First-principles data

At the GGA-PBEsol level, rosiaite-type PbSb$_2$O$_6$ ((0001) plane strained biaxially by +1%) shows a calculated smallest direct gap of 2.182 eV.